DFT (r2SCAN) run on YPt5Sb in P4/mmm finished: Drude plasma energy = 2.8 eV, rms Fermi velocity √⟨v_F²⟩ = 0.65 ×10⁶ m/s, electron–phonon coupling-weighted log-average phonon energy ħω_log = 9.8 meV, λ-weighted rms phonon frequency √⟨ω²⟩ = 12 meV, λ⟨ω²⟩ = 18 meV², phonon energy at which the cumulative electron-phonon coupling λ(ω) reaches half its total = 11 meV
DFT (r2SCAN) run on LaPdHg in P-62m finished: ωp (E ∥ a) = 3.0 eV, ħω_p,c = 4.3 eV
PBEsol with spin–orbit coupling run on ordered Ta0.5Nb0.5Mn in P4/mmm finished: ωp (E ∥ a) = 4.5 eV, ħω_p,c = 4.5 eV
DFT (r2SCAN) run on SrCu2Si2 in I4/mmm finished: Drude plasma energy = 5.8 eV, rms Fermi velocity √⟨v_F²⟩ = 0.85 ×10⁶ m/s, electron–phonon coupling-weighted log-average phonon energy ħω_log = 20 meV, λ-weighted rms phonon frequency √⟨ω²⟩ = 26 meV, λ⟨ω²⟩ = 210 meV², phonon energy at which the cumulative electron-phonon coupling λ(ω) reaches half its total = 19 meV
PBEsol with spin–orbit coupling run on D03 Ta3W finished: Drude plasma energy = 8.3 eV, rms Fermi velocity √⟨v_F²⟩ = 0.66 ×10⁶ m/s, electron–phonon coupling-weighted log-average phonon energy ħω_log = 14 meV, λ-weighted rms phonon frequency √⟨ω²⟩ = 16 meV, λ⟨ω²⟩ = 150 meV², phonon energy at which the cumulative electron-phonon coupling λ(ω) reaches half its total = 16 meV
DFT (PBEsol) run on EuZn2Ge2 in P4/nmm finished: plasma energy ħω_p per spin = 2.5 eV, Fermi-level DOS for each spin direction = 0.21 per eV per atom, EPC constant λ (each spin) = 0.22, transport electron-phonon coupling constant for each spin channel = 0.31
PBEsol with spin–orbit coupling run on Mg2AgAu4Zn in P4/mmm finished: Drude plasma energy = 7.8 eV, rms Fermi velocity √⟨v_F²⟩ = 1.16 ×10⁶ m/s, electron–phonon coupling-weighted log-average phonon energy ħω_log = 8.2 meV, λ-weighted rms phonon frequency √⟨ω²⟩ = 12 meV, λ⟨ω²⟩ = 53 meV², phonon energy at which the cumulative electron-phonon coupling λ(ω) reaches half its total = 7.7 meV
DFT (r2SCAN) run on SmCuCd in P-62m finished: ωp (E ∥ a) = 3.4 eV, ħω_p,c = 5.0 eV